DFT results

Calculations on CrZr2Se4 (space group C2/m) with r2SCAN yield a magnetic moment of 0.00 μB/formula unit.
Calculations on Sc4Si2N (space group Immm) with r2SCAN yield a magnetic moment of 0.9 μB/formula unit.
With r2SCAN, we obtain for Nb2PdSn2 (space group Pmna) a magnetic moment of 0.00 μB/formula unit.
With HSE06, we obtain for chalcopyrite CuBSe2 a magnetic moment of 0.00 μB/formula unit.
Calculations on K2Hg3Ge2Se8 (space group Aea2) with r2SCAN+rVV10 yield a magnetic moment of 0.00 μB/formula unit.
With r2SCAN, we obtain for YbAuSi (space group Imm2) a magnetic moment of 0.00 μB/formula unit.
With BEEF-vdW, we obtain for Zr2Co3Ni3 (space group Pmmm) (remark: another spin order may be lower) a magnetic moment of 2.33 μB/formula unit.
Calculations on CrNiP (space group P-62m) with r2SCAN yield a magnetic moment of 3.03 μB/formula unit.
With r2SCAN, we obtain for lithium zinc nitride (space group Pnma) a magnetic moment of 0.00 μB/formula unit.
Calculations on cubic barium difluoride with r2SCAN+rVV10 yield a magnetic moment of 0.00 μB/formula unit.
Calculations on V2(BF4)F6 (space group P1) with r2SCAN+U+rVV10 yield a magnetic moment of 0.00 μB/formula unit.
Calculations on Ti4Ni2C3 (space group P-3m1) with r2SCAN (remark: the magnetic order is undecided) yield a magnetic moment of 0.00 μB/formula unit.
With LDA, we obtain for WVO4 (space group Pnc2) a magnetic moment of 1.14 μB/formula unit.
Calculations on CsAgPO4 (space group Cmme) with HSE06 yield a magnetic moment of 0.00 μB/formula unit.
Calculations on rock-salt magnesium monosulfide with r2SCAN+rVV10 yield a magnetic moment of 0.00 μB/formula unit.
Calculations on La8SnBi5 (space group I-4) with r2SCAN+rVV10 yield a magnetic moment of 4.61 μB/formula unit.
With r2SCANh, we obtain for thallium indium sulfide-III a magnetic moment of 0.00 μB/formula unit.
Calculations on CsLaFeTaO6 (space group F-43m) with r2SCAN (remark: another spin order may be lower) yield a magnetic moment of 5.0 μB/formula unit.
With r2SCAN+SOC, we obtain for CuAu-type NiPt a magnetic moment of 1.19 μB/formula unit.
Calculations on elpasolite Cs2NaScF6 (space group Fm-3m) with r2SCAN0 yield a magnetic moment of 0.00 μB/formula unit.
Calculations on FePdGe2 (space group P21/m) with r2SCAN yield a magnetic moment of 0.00 μB/formula unit.
Calculations on FeCu2 (space group Fmmm) with GAM (remark: not the ground state) yield a magnetic moment of 0.00 μB/formula unit.
With r2SCAN, we obtain for UCu4Au (space group F-43m) a magnetic moment of 0.00 μB/formula unit.
Calculations on Hf7Ni3 (space group P63mc) with r2SCAN yield a magnetic moment of 0.00 μB/formula unit.